| Compound | Space group | Functional | SOC-induced valence-band spin splitting [meV] | Linear-in-k valence-band spin-splitting parameter [eV Å] | Conduction band spin-splitting energy [meV] | Coefficient α of the linear-in-k spin splitting in the conduction band [eV Å] |
|---|---|---|---|---|---|---|
| C5H3CuIN3S | P21/c | r2SCAN + spin-orbit coupling | 0.00 | 0.00 | 0.00 | 0.00 |
| RbCu2TaTe4 | Ama2 | r2SCAN + spin-orbit coupling | 10 | 0.32 | 70 | 0.33 |